Calculations on HoThNi2 (Amm2) with r²SCAN yield a unit-cell volume of 162.5 Å³ and a number of formula units Z of 2.
Calculations on V2O3F (Amm2) with r2SCANh yield a unit-cell volume of 123.2 Å³ and a number of atoms in the cell of 12.
Calculations on YInAl2N4 (P2/m) with PET-MAD-S 1.6 (machine-learned potential) yield a unit-cell volume of 86.69 Å³, a number of formula units Z of 1 and a volume per atom of 10.84 Å³.
Calculations on Ag4Al3 (Immm) with BEEF-vdW yield a unit-cell volume of 241.6 Å³ and a number of formula units Z of 2.